Calculated properties

crystal & space group & theory & largest persistent d-electron local moment in the paramagnet [μB] & largest instantaneous d-shell magnetic moment [μB] & quasi-particle mass in units of the bare band mass \\
\hline
Ni$_{2}$Se$_{3}$ & No. 11 & PBEsol+DMFT & 0.138 & 1.086 & 1.262 \\